First-principles data

Formula	Symmetry	Case	Theory	Lowest zone-center optical phonon frequency (negative if imaginary) [1/cm]
anti-NiAs-type niobium nitride	-	-	PBE	167.6
tetragonal Al5MoTiW	P4/mmm	-	PET-OMat-S (machine-learned potential)	108.1
trigonal magnesium phosphide	P-3m1	-	PET-OMat-S (machine-learned potential)	143.6
orthorhombic Cd2HgS3	Imm2	-1.5% (001) biaxial strain	MACE-MPA-0+D3(BJ) (machine-learned potential)	27.53